Computed values

Q: What does DFT (r2SCAN) give for the neutral sulfur vacancy in Mo₂SbS₂ in P2₁/m (2e site (0.74, 0.25, 0.01), under S-rich conditions)?
A: The unrelaxed E_form is 3.43 eV and the change in total magnetic moment is 0.0 μB.

Q: What does r²SCAN+U give for a neutral O vacancy in delafossite CoPdO2 in R-3m (O-rich)?
A: The unrelaxed E_form is 4.41 eV and the change in total magnetic moment is 0.0 μB.